First-principles data

| Compound | Method | Remark | Schottky barrier height for electrons [eV] | Schottky barrier height for holes [eV] |
|---|---|---|---|---|
| Im-3m Ir3Ge7(110) on F-43m BeSe(110) | r²SCAN+rVV10 with HSE06 band edges | this method failed a lab check: a barrier's change between two metals on one substrate | 1.77 | 1.57 |